First-principles data

## Ag2InGaS4 [I-4]
r2SCAN+rVV10 results
net magnetization: 0.00 μ_B/atom

## MnFe3O5 [Cmcm, No. 63]
r2SCAN+U results
electron effective mass for density of states calculations: 14 m_0
effective density of states at the conduction band edge at 300 K: 1.3e+21 cm^-3
gap to the next-higher conduction band in the same spin channel: 0.00 eV
hole eff. mass: 8.4 m_0
mdh*: 8.9 m_0
valence band effective density of states Nv at 300 K: 6.6e+20 cm^-3